First-principles data

## Li2Si3O7 (lithium trisilicate) (#57)
r2SCAN+rVV10 results
ρ: 2.47 g/cm³
E_hull (compound itself excluded from the hull): 4 meV atom⁻¹
cohesive energy per atom: 6.04 eV/atom

## CdPbSe2 (#166)
HSE06@PBE results
calculated direct gap Eg,dir: 1.190 eV

## Mo2CGe (P63/mmc)
GGA-PBEsol results
V/N: 13.0 A^3/atom

## PbCO3 (lead carbonate) (#160), gap: HSE06, wavelength: 589, thickness: 500
r2SCAN+rVV10 with independent particles and HSE06's gap results
high-frequency dielectric constant ε∞ in the independent-particle approximation: 4.04